First-principles data

| compound | space group | method | remark | magnetic moment [μB/formula unit] |
|---|---|---|---|---|
| strontium nickel niobate | P-3m1, No. 164 | r²SCAN-L | other calculations of this phase find no net moment | 2.00 |
| X2-yttrium orthosilicate | C2/c, No. 15 | r2SCAN meta-GGA | - | 0.00 |